RbNdS₂ [R3̄m, No. 166] by r2SCAN+rVV10 => constant-volume heat capacity at 50 K 34.8 J/(mol K), constant-volume heat capacity at 100 K 66.8 J/(mol K), constant-volume heat capacity at 200 K 88.8 J/(mol K), constant-volume heat capacity at 298 K 94.4 J/(mol K), constant-volume heat capacity at 600 K 98.4 J/(mol K), constant-volume heat capacity at 1000 K 99.2 J/(mol K)
Hf2NiB2 [Cmmm] by r²SCAN => energy above hull (E_hull) 90 meV atom⁻¹, cohesion energy 6.70 eV/atom, electronic density of states at the Fermi level N(EF) 0.42 per eV per atom, bare Sommerfeld coefficient 4.90 mJ/(mol K²), ρ 11.78 g cm⁻³, formation energy with SOC -0.755 eV/atom
LaMoO4 [C2/c] by r2SCAN+U => 50 K vibrational entropy 9.0 J/(mol K), 100 K vibrational entropy 33.6 J/(mol K), 200 K vibrational entropy 85.8 J/(mol K), 298 K vibrational entropy 129.0 J/(mol K), 600 K vibrational entropy 220.2 J/(mol K), 1000 K vibrational entropy 293.4 J/(mol K)
YTiAu6 [Pmm2] by r²SCAN => energy above hull (E_hull) 30 meV atom⁻¹, cohesion energy 4.21 eV/atom, electronic density of states at the Fermi level N(EF) 0.40 per eV per atom, bare Sommerfeld coefficient 7.52 mJ/(mol K²), ρ 14.91 g cm⁻³, formation energy with SOC -0.558 eV/atom